At the r2SCAN+rVV10 level, triclinic C12H11Cl3CoN6 in No. 2 shows a cell volume V of 760.8 Å³, a number of formula units Z of 2 and a volume per atom of 11.53 Å³.
At the GGA-PBE level, Pd2SiGe in P21 shows a unit cell volume of 126.2 Å³, a number of atoms in the cell of 8 and a volume per atom of 15.78 Å³.
At the r²SCAN level, tetragonal V2Pd3 in No. 139 shows a unit cell volume of 140.7 Å³ and a number of atoms in the cell of 10.
According to r²SCAN, triclinic RbNaCoMnSe3 in No. 2 has a conventional cell volume (Z = 10) of 1858 Å³ and a volume per atom of 26.54 Å³.
According to r²SCAN, Cu3TaSe3S in R3m has a unit cell volume (hexagonal axes, Z = 3) of 534.4 Å³ and a volume per atom of 22.27 Å³.
According to r2SCAN+rVV10, HfTi2Al4 in I4/mmm has a unit-cell volume of 235.7 Å³ and a number of formula units Z of 2.
According to SevenNet-l3i5 (machine-learned potential), Fe9Se7S in F-43m has a unit cell volume (68 atoms) of 1094 Å³.
At the r²SCAN level, orthorhombic Zr3Mo in No. 74 shows a volume of the unit cell of 333.9 Å³ and a number of formula units Z of 4.